Computed values

trigonal SbSeBr (P3m1) (P3m1 atomic arrangement with 38% mixed pairs) was studied in PET-OMat-S (machine-learned potential) (remark: doubtful: it includes the strain energy of another functional's geometry), where its energy relative to the ordered P63mc structure equals 1.645 meV per atom.

Within GGA-PBEsol, hexagonal SrCaNI (P-6m2) (P3m1 atomic arrangement with 0% mixed pairs) is found to have an energy relative to the ordered P63mc structure of 0.876 meV per atom.